A15 Zr3Sn (Pm-3n, #223) / r2SCAN-L / unit-cell volume (Z = 2) 179.2 Å³
ZrTiO4 (Pmma) / DFT-PBE / unit-cell volume (12 atoms) 157.3 Å³ / volume per atom 13.11 Å³
Cd7HgTe8 (Cm, #8) / Stillinger-Weber (force field) / unit-cell volume 1086 Å³ / number of formula units Z 2
SrCaHf2Ta4O12 (Pmmm) / r2SCANh / unit-cell volume 500.8 Å³ / number of formula units Z 2 / volume per atom 12.52 Å³
strontium iron niobate (Sr2FeNbO6) (C2/m, #12) / DFT-r2SCAN (remark: not the ground state) / unit-cell volume 250.3 Å³ / number of atoms in the cell 20
ZrVS4 (Pc, #7) / DFT-PBEsol / unit-cell volume 218.7 Å³ / number of formula units Z 2 / volume per atom 18.22 Å³
zinc-blende gallium bismuthide / PET-OMat-S (machine-learned potential) / unit-cell volume 271.1 Å³ / number of atoms in the cell 8 / volume per atom 33.89 Å³
ordered Sn0.5Ge0.5 (R-3m, #166) / DFT-PBEsol / unit-cell volume (hexagonal axes, 12 atoms) 342.4 Å³
zirconium nitride fluoride (ZrNF) (R-3m, #166) / r2SCAN+rVV10 / unit-cell volume (hexagonal axes) 210.2 Å³ / number of atoms in the cell 18 / volume per atom 11.68 Å³
face-centered cubic lithium / PET-OMAD-S (machine-learned potential) / unit-cell volume 80.89 Å³ / number of atoms in the cell 4
silver thioarsenate (Ag3AsS4) (Pmn2_1, #31) / DFT-HSE06 / unit-cell volume 368.0 Å³ / number of formula units Z 2
YbMn2O5 (Pbam, #55) / r2SCAN+U / unit-cell volume 343.0 Å³ / number of atoms in the cell 32